DFT results

| crystal | symmetry | method | remark | result |
|---|---|---|---|---|
| CuMgInTe3 | #8 | HSE06 with spin–orbit coupling | - | undoped conductivity over relaxation time (best conducting, 600 K) 2.2e-05 ×10¹⁸ per Ω m s; undoped conductivity over relaxation time (best conducting, 900 K) 0.0028 ×10¹⁸ per Ω m s; undoped conductivity over relaxation time (second, 600 K) 1.6e-05 ×10¹⁸ per Ω m s; undoped conductivity over relaxation time (second, 900 K) 0.0018 ×10¹⁸ per Ω m s; undoped conductivity over relaxation time (third, 600 K) 1.2e-05 ×10¹⁸ per Ω m s; undoped conductivity over relaxation time (third, 900 K) 0.0014 ×10¹⁸ per Ω m s |
| Mg3HfTi2N6 | #12 | r2SCAN with spin–orbit coupling | The undoped crystal's own electrons and holes change the coefficient by 10 μV/K or more up to 10¹⁹ per cm³ at 900 K, and the second set's often at heavier doping and lower temperature too. Those values hang on the gap, and on giving electrons and holes the same relaxation time. r2SCAN usually makes a gap too narrow. HSE06 gives these bands a gap of 1.49 eV | undoped conductivity over relaxation time (600 K) 0.0022 ×10¹⁸ per Ω m s; undoped conductivity over relaxation time (900 K) 0.068 ×10¹⁸ per Ω m s |
| BiPdSbO6 | #149 | HSE06 with spin–orbit coupling | - | undoped conductivity over relaxation time (900 K) 0.00019 ×10¹⁸ per Ω m s |
| CuGePS | #160 | HSE06 with spin–orbit coupling | - | undoped conductivity over relaxation time (300 K) 1.5e-05 ×10¹⁸ per Ω m s; undoped conductivity over relaxation time (600 K) 0.022 ×10¹⁸ per Ω m s; undoped conductivity over relaxation time (900 K) 0.31 ×10¹⁸ per Ω m s |
| CaSb2Te4 | #166 | HSE06 with spin–orbit coupling | - | undoped conductivity over relaxation time (a, 300 K) 3.7e-05 ×10¹⁸ per Ω m s; undoped conductivity over relaxation time (a, 600 K) 0.019 ×10¹⁸ per Ω m s; undoped conductivity over relaxation time (a, 900 K) 0.19 ×10¹⁸ per Ω m s; undoped conductivity over relaxation time (c, 300 K) 8.3e-06 ×10¹⁸ per Ω m s; undoped conductivity over relaxation time (c, 600 K) 0.0036 ×10¹⁸ per Ω m s; undoped conductivity over relaxation time (c, 900 K) 0.034 ×10¹⁸ per Ω m s |
| AgZn2GaSe4 | Pm | r2SCAN with spin–orbit coupling | The undoped crystal's own electrons and holes change the coefficient by 10 μV/K or more up to 10¹⁹ per cm³ at 300 K, up to 10²⁰ at 600 K and up to 10²⁰ at 900 K, and the second set's often at heavier doping and lower temperature too. Those values, of which some even have their sign reversed, hang on the gap, and on giving electrons and holes the same relaxation time. r2SCAN usually makes a gap too narrow. HSE06 gives these bands a gap of 0.53 eV | undoped conductivity over relaxation time (third, 300 K) 0.28 ×10¹⁸ per Ω m s; undoped conductivity over relaxation time (third, 600 K) 1.0 ×10¹⁸ per Ω m s; undoped conductivity over relaxation time (third, 900 K) 2.0 ×10¹⁸ per Ω m s |
| LaAs2P | #6 | r2SCAN with spin–orbit coupling | The undoped crystal's own electrons and holes change the coefficient by 10 μV/K or more up to 10¹⁹ per cm³ at 300 K, up to 10²⁰ at 600 K and up to 10²¹ at 900 K, and the second set's often at heavier doping and lower temperature too. Those values, of which some even have their sign reversed, hang on the overlap, and on giving electrons and holes the same relaxation time. r2SCAN can close a real gap. HSE06 gives these bands no gap | undoped conductivity over relaxation time (third, 300 K) 0.46 ×10¹⁸ per Ω m s; undoped conductivity over relaxation time (third, 600 K) 1.4 ×10¹⁸ per Ω m s; undoped conductivity over relaxation time (third, 900 K) 3.0 ×10¹⁸ per Ω m s |
| HfZr2Se6 | #164 | HSE06 with spin–orbit coupling | - | undoped conductivity over relaxation time (600 K) 0.0038 ×10¹⁸ per Ω m s; undoped conductivity over relaxation time (900 K) 0.098 ×10¹⁸ per Ω m s |
| CuPtGaO4 | #74 | r2SCAN with spin–orbit coupling | The undoped crystal's own electrons and holes change the coefficient by 10 μV/K or more up to 10¹⁹ per cm³ at 600 K and up to 10²⁰ at 900 K, and the second set's often at heavier doping and lower temperature too. Those values, of which some even have their sign reversed, hang on the gap, and on giving electrons and holes the same relaxation time. r2SCAN usually makes a gap too narrow. HSE06 gives these bands a gap of 1.43 eV; The holes are so heavy that they may hop rather than move in bands, which the calculation assumes | undoped conductivity over relaxation time (a, 300 K) 0.00037 ×10¹⁸ per Ω m s; undoped conductivity over relaxation time (a, 600 K) 0.12 ×10¹⁸ per Ω m s; undoped conductivity over relaxation time (a, 900 K) 1.1 ×10¹⁸ per Ω m s; undoped conductivity over relaxation time (b, 300 K) 0.00021 ×10¹⁸ per Ω m s; undoped conductivity over relaxation time (b, 600 K) 0.076 ×10¹⁸ per Ω m s; undoped conductivity over relaxation time (b, 900 K) 0.73 ×10¹⁸ per Ω m s |
| CdGeAsP | #24 | r2SCAN with spin–orbit coupling | The undoped crystal's own electrons and holes change the coefficient by 10 μV/K or more up to 10¹⁸ per cm³ at 900 K, and the second set's often at heavier doping and lower temperature too. Those values hang on the gap, and on giving electrons and holes the same relaxation time. r2SCAN usually makes a gap too narrow. HSE06 gives these bands a gap of 1.07 eV | undoped conductivity over relaxation time (600 K) 0.0046 ×10¹⁸ per Ω m s; undoped conductivity over relaxation time (900 K) 0.075 ×10¹⁸ per Ω m s |
| Zn4O3S | #121 | r2SCAN with spin–orbit coupling | - | undoped conductivity over relaxation time (900 K) 0.0031 ×10¹⁸ per Ω m s |
| Pb(SeO3)2 | #14 | r2SCAN with spin–orbit coupling | - | undoped conductivity over relaxation time (900 K) 8.1e-05 ×10¹⁸ per Ω m s |
| scandium sesquitelluride (Sc2Te3) | #11 | r2SCAN with spin–orbit coupling | The undoped crystal's own electrons and holes change the coefficient by 10 μV/K or more up to 10¹⁸ per cm³ at 300 K, up to 10¹⁹ at 600 K and up to 10²⁰ at 900 K, and the second set's often at heavier doping and lower temperature too. Those values hang on the gap, and on giving electrons and holes the same relaxation time. r2SCAN usually makes a gap too narrow. HSE06 gives these bands a gap of 0.56 eV | undoped conductivity over relaxation time (third, 300 K) 0.020 ×10¹⁸ per Ω m s; undoped conductivity over relaxation time (third, 600 K) 0.55 ×10¹⁸ per Ω m s; undoped conductivity over relaxation time (third, 900 K) 2.1 ×10¹⁸ per Ω m s |
| Na2AuBi | #63 | r2SCAN with spin–orbit coupling | The undoped crystal's own electrons and holes change the coefficient by 10 μV/K or more up to 10¹⁸ per cm³ at 300 K, up to 10¹⁹ at 600 K and up to 10²⁰ at 900 K, and the second set's often at heavier doping and lower temperature too. Those values hang on the gap, and on giving electrons and holes the same relaxation time. r2SCAN usually makes a gap too narrow. HSE06 gives these bands a gap of 0.39 eV | undoped conductivity over relaxation time (a, 300 K) 0.0085 ×10¹⁸ per Ω m s; undoped conductivity over relaxation time (a, 600 K) 0.27 ×10¹⁸ per Ω m s; undoped conductivity over relaxation time (a, 900 K) 1.0 ×10¹⁸ per Ω m s; undoped conductivity over relaxation time (b, 300 K) 0.0035 ×10¹⁸ per Ω m s; undoped conductivity over relaxation time (b, 600 K) 0.18 ×10¹⁸ per Ω m s; undoped conductivity over relaxation time (b, 900 K) 1.1 ×10¹⁸ per Ω m s |
| RhAsS | #29 | r2SCAN with spin–orbit coupling | The undoped crystal's own electrons and holes change the coefficient by 10 μV/K or more up to 10¹⁸ per cm³ at 900 K, and the second set's often at heavier doping and lower temperature too. Those values hang on the gap, and on giving electrons and holes the same relaxation time. r2SCAN usually makes a gap too narrow. HSE06 gives these bands a gap of 1.83 eV | undoped conductivity over relaxation time (a, 900 K) 0.0054 ×10¹⁸ per Ω m s; undoped conductivity over relaxation time (b, 900 K) 0.0053 ×10¹⁸ per Ω m s; undoped conductivity over relaxation time (c, 900 K) 0.0061 ×10¹⁸ per Ω m s |
| Cu2HgGeTe2Se2 | #5 | r2SCAN with spin–orbit coupling | The undoped crystal's own electrons and holes change the coefficient by 10 μV/K or more up to 10¹⁹ per cm³ at 300 K, up to 10²⁰ at 600 K and up to 10²⁰ at 900 K, and the second set's often at heavier doping and lower temperature too. Those values, of which some even have their sign reversed, hang on the overlap, and on giving electrons and holes the same relaxation time. r2SCAN can close a real gap. HSE06 gives these bands a gap of 0.34 eV | undoped conductivity over relaxation time (best conducting, 300 K) 1.7 ×10¹⁸ per Ω m s; undoped conductivity over relaxation time (best conducting, 600 K) 4.2 ×10¹⁸ per Ω m s; undoped conductivity over relaxation time (best conducting, 900 K) 7.7 ×10¹⁸ per Ω m s; undoped conductivity over relaxation time (second, 300 K) 1.6 ×10¹⁸ per Ω m s; undoped conductivity over relaxation time (second, 600 K) 4.2 ×10¹⁸ per Ω m s; undoped conductivity over relaxation time (second, 900 K) 7.6 ×10¹⁸ per Ω m s |
| BaAg2SnSe4 | I222 | r2SCAN with spin–orbit coupling | The undoped crystal's own electrons and holes change the coefficient by 10 μV/K or more up to 10¹⁸ per cm³ at 600 K and up to 10¹⁹ at 900 K, and the second set's often at heavier doping and lower temperature too. Those values hang on the gap, and on giving electrons and holes the same relaxation time. r2SCAN usually makes a gap too narrow. HSE06 gives these bands a gap of 0.88 eV | undoped conductivity over relaxation time (c, 300 K) 0.00014 ×10¹⁸ per Ω m s; undoped conductivity over relaxation time (c, 600 K) 0.023 ×10¹⁸ per Ω m s; undoped conductivity over relaxation time (c, 900 K) 0.17 ×10¹⁸ per Ω m s |
| SrCaMgP2 | #36 | r2SCAN with spin–orbit coupling | - | undoped conductivity over relaxation time (a, 900 K) 0.0012 ×10¹⁸ per Ω m s; undoped conductivity over relaxation time (b, 900 K) 0.00030 ×10¹⁸ per Ω m s; undoped conductivity over relaxation time (c, 900 K) 0.00072 ×10¹⁸ per Ω m s |
| WMo3S8 | P-6m2 | r2SCAN with spin–orbit coupling | The undoped crystal's own electrons and holes change the coefficient by 10 μV/K or more up to 10¹⁸ per cm³ at 900 K, and the second set's often at heavier doping and lower temperature too. Those values hang on the gap, and on giving electrons and holes the same relaxation time. r2SCAN usually makes a gap too narrow | undoped conductivity over relaxation time (a, 600 K) 0.00078 ×10¹⁸ per Ω m s; undoped conductivity over relaxation time (a, 900 K) 0.033 ×10¹⁸ per Ω m s |
| TaRuSb | #216 | HSE06 with spin–orbit coupling | - | undoped conductivity over relaxation time (600 K) 4.9e-05 ×10¹⁸ per Ω m s; undoped conductivity over relaxation time (900 K) 0.0059 ×10¹⁸ per Ω m s |
| CaYCuSeS2 | Cmcm | r2SCAN with spin–orbit coupling | - | undoped conductivity over relaxation time (900 K) 0.0013 ×10¹⁸ per Ω m s |
| niobium diphosphide (NbP2) | #12 | HSE06 with spin–orbit coupling | - | undoped conductivity over relaxation time (best conducting, 300 K) 34 ×10¹⁸ per Ω m s; undoped conductivity over relaxation time (best conducting, 600 K) 41 ×10¹⁸ per Ω m s; undoped conductivity over relaxation time (best conducting, 900 K) 51 ×10¹⁸ per Ω m s; undoped conductivity over relaxation time (second, 300 K) 11 ×10¹⁸ per Ω m s; undoped conductivity over relaxation time (second, 600 K) 14 ×10¹⁸ per Ω m s; undoped conductivity over relaxation time (second, 900 K) 20 ×10¹⁸ per Ω m s |
| CaYBiSe4 | #10 | r2SCAN with spin–orbit coupling | - | undoped conductivity over relaxation time (best conducting, 600 K) 4.1e-05 ×10¹⁸ per Ω m s; undoped conductivity over relaxation time (best conducting, 900 K) 0.0057 ×10¹⁸ per Ω m s; undoped conductivity over relaxation time (second, 600 K) 3.7e-05 ×10¹⁸ per Ω m s; undoped conductivity over relaxation time (second, 900 K) 0.0048 ×10¹⁸ per Ω m s; undoped conductivity over relaxation time (third, 600 K) 1.6e-05 ×10¹⁸ per Ω m s; undoped conductivity over relaxation time (third, 900 K) 0.0017 ×10¹⁸ per Ω m s |
| stannite CZGeSe | - | r2SCAN with spin–orbit coupling | The undoped crystal's own electrons and holes change the coefficient by 10 μV/K or more up to 10¹⁹ per cm³ at 300 K, up to 10²⁰ at 600 K and up to 10²⁰ at 900 K, and the second set's often at heavier doping and lower temperature too. Those values, of which some even have their sign reversed, hang on the gap, and on giving electrons and holes the same relaxation time. r2SCAN usually makes a gap too narrow. HSE06 gives these bands a gap of 0.73 eV | undoped conductivity over relaxation time (a, 300 K) 0.25 ×10¹⁸ per Ω m s; undoped conductivity over relaxation time (a, 600 K) 1.1 ×10¹⁸ per Ω m s; undoped conductivity over relaxation time (a, 900 K) 3.0 ×10¹⁸ per Ω m s; undoped conductivity over relaxation time (c, 300 K) 0.19 ×10¹⁸ per Ω m s; undoped conductivity over relaxation time (c, 600 K) 0.93 ×10¹⁸ per Ω m s; undoped conductivity over relaxation time (c, 900 K) 2.5 ×10¹⁸ per Ω m s |